{"compound": "MoLi2Te3", "space_group": "P-1", "method": "DFT-r2SCAN", "heat of formation [eV per atom]": -0.7}
{"compound": "CrInBaF6", "space_group": "P3m1", "method": "DFT-HSE06", "computed minimum direct band gap [eV]": 4.10}